DFT results

* Sr8Rh3NbO16 (I-42m): r²SCAN volume per atom 14 Å³/atom
* Mn3AlC (Pm-3m): r²SCAN maximum phonon frequency 719 cm^-1, average phonon wavenumber 289 cm^-1, Debye temperature from the mean phonon frequency 555 K, largest gap in the phonon spectrum 182 cm^-1, zero-point energy 53.8 meV/atom, specific heat at constant volume at 298 K 0.508 J/g·K
* V4FeGe3 (I4/mcm): r²SCAN orbital-resolved DOS at EF for V 3d (eV⁻¹ per V atom) 0.54, orbital-resolved DOS at EF for Fe 3d (eV⁻¹ per Fe atom) 0.54, orbital-resolved DOS at EF for Ge 4s (eV⁻¹ per Ge atom) 0.003, orbital-resolved DOS at EF for Ge 4p (eV⁻¹ per Ge atom) 0.049
* K2 Mg1 Na2 P4 Zn3 (Fmm2, No. 42), under uniaxial strain of +2% in the [100] direction: GGA-PBEsol softest optical mode frequency at q = 0 (negative if unstable) 94.56 cm^-1